DFT results

According to r²SCAN+U shifted to the HSE06 gap, triclinic Ca2TaVO6 (P-1) has a zero-frequency electronic refractive index of 2.14, an optical dielectric constant of 4.58, a RI at 589 nm of 2.27, a zero-frequency electronic birefringence Δn(0) of 0.172, an optical birefringence at 589 nm of 0.356 and an Abbe coefficient of 6.7.
At the r²SCAN+rVV10 shifted to the HSE06 gap level, monoclinic CuPSe3 (C2/m) shows a zero-frequency electronic refractive index of 4.17, an optical dielectric constant of 17.4, a zero-frequency electronic birefringence Δn(0) of 2.330, an optical birefringence at 589 nm of 1.485 and an absorption threshold for vertical transitions at α = 1 μm⁻¹ of 1.02 eV.
According to r²SCAN+rVV10 shifted to the HSE06 gap, triclinic C20H28CoN4O12 (P-1) has a zero-frequency electronic refractive index of 1.68, an optical dielectric constant of 2.82, a RI at 589 nm of 1.71, a zero-frequency electronic birefringence Δn(0) of 0.330, an optical birefringence at 589 nm of 0.366 and an Abbe coefficient of 31.
At the r²SCAN shifted to the HSE06 gap level, KCuPO4 (Cmce) shows a zero-frequency electronic refractive index of 1.66, an optical dielectric constant of 2.75, a RI at 589 nm of 1.70, a zero-frequency electronic birefringence Δn(0) of 0.092, an optical birefringence at 589 nm of 0.121 and an Abbe coefficient of 23.
According to r²SCAN shifted to the HSE06 gap, orthorhombic GaIrSe3 (Pnma) has a zero-frequency electronic refractive index of 2.86, an optical dielectric constant of 8.20, a RI at 589 nm of 3.20, a zero-frequency electronic birefringence Δn(0) of 0.217, an optical birefringence at 589 nm of 0.250 and an absorption threshold for vertical transitions at α = 1 μm⁻¹ of 2.60 eV.
At the r²SCAN+U+rVV10 shifted to the HSE06 gap level, monoclinic CsCoRuCl6 (C2) shows a zero-frequency electronic refractive index of 1.81, an optical dielectric constant of 3.29, a RI at 589 nm of 1.90, a zero-frequency electronic birefringence Δn(0) of 0.067, an optical birefringence at 589 nm of 0.119 and an absorption threshold for vertical transitions at α = 1 μm⁻¹ of 2.24 eV.
At the r²SCAN shifted to the HSE06 gap level, orthorhombic Pb8O3(B2O5)(BO3)2 (Aea2) shows a zero-frequency electronic refractive index of 2.10, an optical dielectric constant of 4.41, a RI at 589 nm of 2.18, a zero-frequency electronic birefringence Δn(0) of 0.039, an optical birefringence at 589 nm of 0.045 and an Abbe coefficient of 19.
According to r²SCAN shifted to the HSE06 gap, cubic Cs4AgCa3F12 (Im-3m) has a zero-frequency electronic refractive index of 1.54, an optical dielectric constant of 2.38, a RI at 589 nm of 1.58, an absorption threshold for vertical transitions at α = 1 μm⁻¹ of 2.43 eV, a theoretical absorption onset relative to the band gap of 0.05 eV and an absorption threshold for vertical transitions at α = 10 μm⁻¹ of 5.91 eV.
According to r²SCAN+rVV10 shifted to the HSE06 gap, Na2HoTmSe4 (P2/m) has a zero-frequency electronic refractive index of 2.36, an optical dielectric constant of 5.59, a RI at 589 nm of 2.51, a zero-frequency electronic birefringence Δn(0) of 0.131, an optical birefringence at 589 nm of 0.177 and an absorption threshold for vertical transitions at α = 1 μm⁻¹ of 3.65 eV.
According to r²SCAN+rVV10 shifted to the HSE06 gap, monoclinic C2H4BrN3 (P21/c) has a zero-frequency electronic refractive index of 1.71, an optical dielectric constant of 2.92, a RI at 589 nm of 1.74, a zero-frequency electronic birefringence Δn(0) of 0.206, an optical birefringence at 589 nm of 0.220 and an Abbe coefficient of 39.
At the r²SCAN+rVV10 shifted to the HSE06 gap level, Fr2NaScCl6 (Fm-3m) shows a zero-frequency electronic refractive index of 1.73, an optical dielectric constant of 3.01, a RI at 589 nm of 1.76, an Abbe coefficient of 40, an absorption threshold for vertical transitions at α = 1 μm⁻¹ of 5.66 eV and a theoretical absorption onset relative to the band gap of 0.11 eV.
At the r²SCAN shifted to the HSE06 gap level, cubic TiMnCoSi (F-43m) shows a zero-frequency electronic refractive index of 4.50, an optical dielectric constant of 20.3, a RI at 589 nm of 5.77, an absorption threshold for vertical transitions at α = 1 μm⁻¹ of 1.76 eV, a theoretical absorption onset relative to the band gap of 0.23 eV and an absorption threshold for vertical transitions at α = 10 μm⁻¹ of 2.15 eV.
At the r²SCAN shifted to the HSE06 gap level, VO2F (P1) shows a zero-frequency electronic refractive index of 2.22, an optical dielectric constant of 4.94, a RI at 589 nm of 2.35, a zero-frequency electronic birefringence Δn(0) of 0.309, an optical birefringence at 589 nm of 0.362 and an Abbe coefficient of 13.
According to r²SCAN shifted to the HSE06 gap, LaRh(BO3)2 (R-3) has a zero-frequency electronic refractive index of 1.97, an optical dielectric constant of 3.90, a RI at 589 nm of 2.02, a zero-frequency electronic birefringence Δn(0) of 0.117, an optical birefringence at 589 nm of 0.135 and an Abbe coefficient of 29.
According to r²SCAN+rVV10 shifted to the HSE06 gap, K2TeSe3 (P21/c) has a zero-frequency electronic refractive index of 2.22, an optical dielectric constant of 4.92, a RI at 589 nm of 2.44, a zero-frequency electronic birefringence Δn(0) of 0.187, an optical birefringence at 589 nm of 0.247 and an absorption threshold for vertical transitions at α = 1 μm⁻¹ of 2.69 eV.
At the r²SCAN+rVV10 shifted to the HSE06 gap level, C26H20N6 (P-1) shows a zero-frequency electronic refractive index of 1.93, an optical dielectric constant of 3.71, a RI at 589 nm of 1.73, a zero-frequency electronic birefringence Δn(0) of 0.416, an optical birefringence at 589 nm of 0.835 and an absorption threshold for vertical transitions at α = 1 μm⁻¹ of 1.74 eV.
According to r²SCAN+U+rVV10 shifted to the HSE06 gap, monoclinic Sn2VI6 (C2/m) has a zero-frequency electronic refractive index of 2.49, an optical dielectric constant of 6.22, a RI at 589 nm of 2.74, a zero-frequency electronic birefringence Δn(0) of 0.100, an optical birefringence at 589 nm of 0.135 and an absorption threshold for vertical transitions at α = 1 μm⁻¹ of 2.65 eV.
At the r²SCAN+rVV10 shifted to the HSE06 gap level, Cs3HIF (P21/m) shows a zero-frequency electronic refractive index of 1.68, an optical dielectric constant of 2.82, a RI at 589 nm of 1.72, a zero-frequency electronic birefringence Δn(0) of 0.005, an optical birefringence at 589 nm of 0.009 and an Abbe coefficient of 25.
According to r²SCAN+rVV10 shifted to the HSE06 gap, Rb3Tb2TmTe6 (C2/m) has a zero-frequency electronic refractive index of 2.47, an optical dielectric constant of 6.10, a RI at 589 nm of 2.75, a zero-frequency electronic birefringence Δn(0) of 0.151, an optical birefringence at 589 nm of 0.269 and an absorption threshold for vertical transitions at α = 1 μm⁻¹ of 2.91 eV.
At the r²SCAN shifted to the HSE06 gap level, LiCa2AuN2 (P42/mnm) shows a zero-frequency electronic refractive index of 2.62, an optical dielectric constant of 6.84, a RI at 589 nm of 3.31, a zero-frequency electronic birefringence Δn(0) of 0.151, an optical birefringence at 589 nm of 0.677 and an absorption threshold for vertical transitions at α = 1 μm⁻¹ of 1.93 eV.
At the r²SCAN+rVV10 shifted to the HSE06 gap level, orthorhombic EuAl2Se4 (Cccm) shows a zero-frequency electronic refractive index of 2.19, an optical dielectric constant of 4.81, a RI at 589 nm of 2.26, a zero-frequency electronic birefringence Δn(0) of 0.064, an optical birefringence at 589 nm of 0.069 and an Abbe coefficient of 22.
According to r²SCAN+rVV10 shifted to the HSE06 gap, monoclinic KTiPSe5 (C2/m) has a zero-frequency electronic refractive index of 2.66, an optical dielectric constant of 7.05, a RI at 589 nm of 3.68, a zero-frequency electronic birefringence Δn(0) of 0.326, an optical birefringence at 589 nm of 1.993 and an absorption threshold for vertical transitions at α = 1 μm⁻¹ of 1.79 eV.
According to r²SCAN+rVV10 shifted to the HSE06 gap, monoclinic C2H5Cu2N5O5S (P21/c) has a zero-frequency electronic refractive index of 1.81, an optical dielectric constant of 3.27, a RI at 589 nm of 1.87, a zero-frequency electronic birefringence Δn(0) of 0.221, an optical birefringence at 589 nm of 0.261 and an Abbe coefficient of 15.
According to r²SCAN+U shifted to the HSE06 gap, orthorhombic BaNi(SeO3)2 (Pnma) has a zero-frequency electronic refractive index of 1.89, an optical dielectric constant of 3.56, a RI at 589 nm of 1.92, a zero-frequency electronic birefringence Δn(0) of 0.082, an optical birefringence at 589 nm of 0.088 and an Abbe coefficient of 37.
At the r²SCAN shifted to the HSE06 gap level, cubic LiHfPtIn (F-43m) shows a zero-frequency electronic refractive index of 3.90, an optical dielectric constant of 15.2, a RI at 589 nm of 5.21, an absorption threshold for vertical transitions at α = 1 μm⁻¹ of 2.28 eV, a theoretical absorption onset relative to the band gap of 0.88 eV and an absorption threshold for vertical transitions at α = 10 μm⁻¹ of 2.30 eV.
According to r²SCAN shifted to the HSE06 gap with spin–orbit coupling, monoclinic Pb3In2Cl8 (C2/m) has a zero-frequency electronic refractive index of 2.07, an optical dielectric constant of 4.29, a RI at 589 nm of 2.22, a zero-frequency electronic birefringence Δn(0) of 0.016, an optical birefringence at 589 nm of 0.050 and an absorption threshold for vertical transitions at α = 1 μm⁻¹ of 2.51 eV.
According to r²SCAN shifted to the HSE06 gap, monoclinic NaCdSbS3 (C2/c) has a zero-frequency electronic refractive index of 2.56, an optical dielectric constant of 6.55, a RI at 589 nm of 2.80, a zero-frequency electronic birefringence Δn(0) of 0.110, an optical birefringence at 589 nm of 0.145 and an absorption threshold for vertical transitions at α = 1 μm⁻¹ of 2.68 eV.
According to r²SCAN shifted to the HSE06 gap, orthorhombic NaBi3O4Cl2 (Amm2) has a zero-frequency electronic refractive index of 2.15, an optical dielectric constant of 4.61, a RI at 589 nm of 2.22, a zero-frequency electronic birefringence Δn(0) of 0.121, an optical birefringence at 589 nm of 0.134 and an Abbe coefficient of 22.
According to r²SCAN shifted to the HSE06 gap, triclinic Ca2AlTiSi2O9F (P1) has a zero-frequency electronic refractive index of 1.76, an optical dielectric constant of 3.11, a RI at 589 nm of 1.79, a zero-frequency electronic birefringence Δn(0) of 0.036, an optical birefringence at 589 nm of 0.040 and an Abbe coefficient of 45.
At the r²SCAN+rVV10 shifted to the HSE06 gap level, triclinic Li2PbNpBr8 (P-1) shows a zero-frequency electronic refractive index of 1.96, an optical dielectric constant of 3.84, a RI at 589 nm of 2.04, a zero-frequency electronic birefringence Δn(0) of 0.096, an optical birefringence at 589 nm of 0.124 and an absorption threshold for vertical transitions at α = 1 μm⁻¹ of 2.53 eV.
According to r²SCAN+U shifted to the HSE06 gap, orthorhombic MnV2O5 (Cmcm) has a zero-frequency electronic refractive index of 2.43, an optical dielectric constant of 5.91, a RI at 589 nm of 2.88, a zero-frequency electronic birefringence Δn(0) of 0.620, an optical birefringence at 589 nm of 1.047 and an absorption threshold for vertical transitions at α = 1 μm⁻¹ of 2.13 eV.
At the r²SCAN+rVV10 shifted to the HSE06 gap level, monoclinic K2ThS3 (C2/m) shows a zero-frequency electronic refractive index of 2.09, an optical dielectric constant of 4.37, a RI at 589 nm of 2.18, a zero-frequency electronic birefringence Δn(0) of 0.079, an optical birefringence at 589 nm of 0.097 and an Abbe coefficient of 17.